Computed values

## hexagonal ThAl2 (P63/mmc, no. 194), wavelength: 200, thickness: 10
r2SCAN meta-GGA results
C*ab: 0.00
solar absorptance αs (flat surface): 29 %
luminous transmittance in daylight (10 nm film): 12 %
bandwidth of hyperbolic dispersion: 0.00 eV
polarised reflectance contrast ΔR at 200 nm: 6 points

## trigonal ScTiB2Cl2 (P3m1, no. 156), wavelength: 633, thickness: 10
GGA-PBEsol results
C*ab: 4
solar absorptance αs (flat surface): 60 %
luminous transmittance in daylight (10 nm film): 41 %
bandwidth of hyperbolic dispersion: 0.26 eV
polarised reflectance contrast ΔR at 633 nm: 2 points

## trigonal Lu4NH4 (P-3m1, no. 164), wavelength: 633, thickness: 10
GGA-PBE results
C*ab: 10
solar absorptance αs (flat surface): 55 %
luminous transmittance in daylight (10 nm film): 59 %
bandwidth of hyperbolic dispersion: 0.09 eV
polarised reflectance contrast ΔR at 633 nm: 13 points

## tetragonal CaCd3In4 (P4/mmm, no. 123), wavelength: 532, thickness: 10
GGA-PBE results
C*ab: 1
solar absorptance αs (flat surface): 15 %
luminous transmittance in daylight (10 nm film): 20 %
bandwidth of hyperbolic dispersion: 0.00 eV
polarised reflectance contrast ΔR at 532 nm: 6 points

## hexagonal MgZn7 (P-6m2, no. 187), wavelength: 532, thickness: 10
GGA-PBEsol results
C*ab: 1
solar absorptance αs (flat surface): 14 %
luminous transmittance in daylight (10 nm film): 10 %
bandwidth of hyperbolic dispersion: 0.00 eV
polarised reflectance contrast ΔR at 532 nm: 3 points

## orthorhombic Y2Zn2Al (Immm, no. 71), wavelength: 300, thickness: 10
GGA-PBE results
C*ab: 10
solar absorptance αs (flat surface): 40 %
VLT of a 10 nm film: 37 %
bandwidth of hyperbolic dispersion: 0.00 eV

## monoclinic Tl4NbMoS4 (Pm, no. 6), wavelength: 633, thickness: 10
r2SCAN meta-GGA results
C*ab: 2
solar absorptance αs (flat surface): 44 %
luminous transmittance in daylight (10 nm film): 42 %
bandwidth of hyperbolic dispersion: 0.75 eV
polarised reflectance contrast ΔR at 633 nm: 28 points

## orthorhombic SrMgCd2 (Cmcm, no. 63), wavelength: 300, thickness: 10
GGA-PBE results
C*ab: 7
solar absorptance αs (flat surface): 23 %
VLT of a 10 nm film: 40 %
bandwidth of hyperbolic dispersion: 0.00 eV

## monoclinic TiTaS4 (P2/m, no. 10), wavelength: 633, thickness: 10
r2SCAN meta-GGA results
C*ab: 19
solar absorptance αs (flat surface): 63 %
luminous transmittance in daylight (10 nm film): 49 %
bandwidth of hyperbolic dispersion: 0.46 eV
polarised reflectance contrast ΔR at 633 nm: 19 points

## tetragonal Pd5HgP (P4/mmm, no. 123), wavelength: 633, thickness: 10
r2SCAN meta-GGA results
C*ab: 3
solar absorptance αs (flat surface): 39 %
VLT of a 10 nm film: 23 %
bandwidth of hyperbolic dispersion: 0.00 eV

## rhombohedral Zr3BeC3 (R3m, no. 160), wavelength: 633, thickness: 10
GGA-PBE results
C*ab: 5
solar absorptance αs (flat surface): 50 %
VLT of a 10 nm film: 33 %
bandwidth of hyperbolic dispersion: 0.00 eV

## orthorhombic Zr3Ru2Pd (Cmmm, no. 65), wavelength: 633, thickness: 10
GGA-PBE results
C*ab: 3
solar absorptance αs (flat surface): 41 %
luminous transmittance in daylight (10 nm film): 26 %
bandwidth of hyperbolic dispersion: 0.00 eV
polarised reflectance contrast ΔR at 633 nm: 4 points
mean absorption cross section per unit volume of a small sphere in water at wavelengths from 400 to 700 nm: 12.5 μm² per μm³

## trigonal RuIr3B (P3m1, no. 156), wavelength: 633, thickness: 10
r2SCAN meta-GGA results
C*ab: 2
solar absorptance αs (flat surface): 28 %
luminous transmittance in daylight (10 nm film): 12 %
bandwidth of hyperbolic dispersion: 0.00 eV
polarised reflectance contrast ΔR at 633 nm: 1 points

## orthorhombic molybdenum diphosphide (Cmc21, no. 36), wavelength: 633, thickness: 10
r2SCAN meta-GGA results
C*ab: 1
solar absorptance αs (flat surface): 54 %
luminous transmittance in daylight (10 nm film): 21 %
bandwidth of hyperbolic dispersion: 0.03 eV
polarised reflectance contrast ΔR at 633 nm: 7 points

## LuRh7 (Fm-3m), wavelength: 633, thickness: 10
GGA-PBEsol results
C*ab: 4
solar absorptance αs (flat surface): 20 %
VLT of a 10 nm film: 16 %
bandwidth of hyperbolic dispersion: 0.00 eV

## Zr2InC MAX phase, wavelength: 450, thickness: 10
GGA-PBEsol results
C*ab: 5
solar absorptance αs (flat surface): 48 %
luminous transmittance in daylight (10 nm film): 23 %
bandwidth of hyperbolic dispersion: 0.00 eV
polarised reflectance contrast ΔR at 450 nm: 7 points

## trigonal Li2CaC6P (P3m1, no. 156), wavelength: 633, thickness: 10
GGA-PBE results
C*ab: 12
solar absorptance αs (flat surface): 62 %
VLT of a 10 nm film: 76 %
bandwidth of hyperbolic dispersion: 1.13 eV

## tetragonal Y2MgGe2 (P4/mbm, no. 127), wavelength: 633, thickness: 10
GGA-PBE results
C*ab: 1
solar absorptance αs (flat surface): 50 %
luminous transmittance in daylight (10 nm film): 21 %
bandwidth of hyperbolic dispersion: 0.00 eV
polarised reflectance contrast ΔR at 633 nm: 7 points

## cubic PtZn6Ge (Fm-3m, no. 225), wavelength: 532, thickness: 10
GGA-PBEsol results
C*ab: 5
solar absorptance αs (flat surface): 20 %
luminous transmittance in daylight (10 nm film): 18 %
bandwidth of hyperbolic dispersion: 0.00 eV
polarised reflectance contrast ΔR at 532 nm: 0 points

## orthorhombic TaVP (Pnma, no. 62), wavelength: 450, thickness: 10
GGA-PBEsol results
C*ab: 3
solar absorptance αs (flat surface): 39 %
luminous transmittance in daylight (10 nm film): 20 %
bandwidth of hyperbolic dispersion: 0.00 eV
polarised reflectance contrast ΔR at 450 nm: 5 points

## KLi4Sb4 (Immm), wavelength: 633, thickness: 10
GGA-PBEsol results
C*ab: 5
solar absorptance αs (flat surface): 41 %
bandwidth of hyperbolic dispersion: 1.49 eV
polarised reflectance contrast ΔR at 633 nm: 81 points

## rhombohedral Zr2VRe3 (R-3m, no. 166), wavelength: 633, thickness: 10
r2SCAN meta-GGA results
C*ab: 1
solar absorptance αs (flat surface): 39 %
luminous transmittance in daylight (10 nm film): 11 %
bandwidth of hyperbolic dispersion: 0.00 eV
polarised reflectance contrast ΔR at 633 nm: 3 points
mean absorption cross section per unit volume of a small sphere in water at wavelengths from 400 to 700 nm: 8.6 μm² per μm³

## tetragonal CaZn2Ga2 (I4/mmm, no. 139), wavelength: 633, thickness: 10
GGA-PBEsol results
C*ab: 3
solar absorptance αs (flat surface): 38 %
VLT of a 10 nm film: 20 %
bandwidth of hyperbolic dispersion: 0.00 eV

## hexagonal MgPdSn (P63mc, no. 186), wavelength: 633, thickness: 10
GGA-PBEsol results
C*ab: 5
solar absorptance αs (flat surface): 31 %
VLT of a 10 nm film: 27 %
bandwidth of hyperbolic dispersion: 0.00 eV

## tetragonal MgPt (P4/mmm, no. 123), wavelength: 633, thickness: 10
r2SCAN meta-GGA results
C*ab: 2
solar absorptance αs (flat surface): 31 %
VLT of a 10 nm film: 26 %
bandwidth of hyperbolic dispersion: 0.00 eV

## YThS2 (R-3m), wavelength: 633, thickness: 10
GGA-PBEsol results
C*ab: 28
solar absorptance αs (flat surface): 30 %
luminous transmittance in daylight (10 nm film): 60 %
bandwidth of hyperbolic dispersion: 0.00 eV
polarised reflectance contrast ΔR at 633 nm: 13 points
mean absorption cross section per unit volume of a small sphere in water at wavelengths from 400 to 700 nm: 43.1 μm² per μm³

## Sc2PbTe (P-6m2), wavelength: 633, thickness: 10
r2SCAN+rVV10 results
C*ab: 7
solar absorptance αs (flat surface): 57 %
luminous transmittance in daylight (10 nm film): 31 %
bandwidth of hyperbolic dispersion: 0.00 eV
polarised reflectance contrast ΔR at 633 nm: 11 points

## trigonal TlTe2 (P-3m1, no. 164), wavelength: 532, thickness: 10
GGA-PBEsol results
C*ab: 6
solar absorptance αs (flat surface): 12 %
VLT of a 10 nm film: 33 %
bandwidth of hyperbolic dispersion: 0.00 eV

## tetragonal SrIn2Pb2 (I4/mmm, no. 139), wavelength: 300, thickness: 10
GGA-PBEsol results
C*ab: 4
solar absorptance αs (flat surface): 34 %
luminous transmittance in daylight (10 nm film): 16 %
bandwidth of hyperbolic dispersion: 0.00 eV
polarised reflectance contrast ΔR at 300 nm: 5 points

## cubic niobium monotelluride (Fm-3m, no. 225), wavelength: 633, thickness: 10
r2SCAN meta-GGA results
C*ab: 13
solar absorptance αs (flat surface): 26 %
luminous transmittance in daylight (10 nm film): 34 %
bandwidth of hyperbolic dispersion: 0.00 eV
polarised reflectance contrast ΔR at 633 nm: 0 points
CIELAB a* − b*: -16